Computed values

At the GGA-PBEsol level, Mg2Cd2BeSe5 [Imm2] shows a unit cell volume (20 atoms) of 495.2 Å³.
According to PET-OMat-S (machine-learned potential), Ca₂Au₃Ag [Fmmm, #69] has a volume of the unit cell (Z = 8) of 1120 Å³.
According to r²SCAN, TlPb3 [Pm-3m] has a unit cell volume of 122.9 Å³, a number of atoms in the cell of 4 and a volume per atom of 30.72 Å³.
At the GGA-PBE level, BaIr₂P₂ [I4/mmm, #139] shows a unit cell volume (Z = 2) of 201.9 Å³.
At the GGA-PBEsol level, rock-salt ZrN [Fm-3m] shows a cell volume (8 atoms) of 94.42 Å³.
According to r²SCAN, Ag₂SiSe₃ [Cmc2₁, #36] has a cell volume V (24 atoms) of 593.8 Å³.
According to PET-MAD-S 1.6 (machine-learned potential), Y₄RhNi [C2/c, #15] has a volume of the unit cell (Z = 4) of 597.1 Å³.
According to r2SCAN+rVV10, Hf₄O [Cmce, #64] has a volume of the unit cell of 361.2 Å³, a number of atoms in the cell of 20 and a volume per atom of 18.06 Å³.
At the r²SCAN level, Fe2PtAl [P4/mmm] shows a volume of the unit cell of 53.04 Å³ and a number of formula units Z of 1.
According to r2SCAN+rVV10, Ag3BiSe3 [R3c] has a conventional cell volume (hexagonal axes) of 1013 Å³ and a number of atoms in the cell of 42.
At the r2SCAN+D3(BJ) level, BSb [F4̄3m, #216] shows a unit cell volume of 143.4 Å³ and a number of formula units Z of 4.
According to DFT-LDA, In2Al2N3As [Pm] has a cell volume of 119.4 Å³ and a number of formula units Z of 1.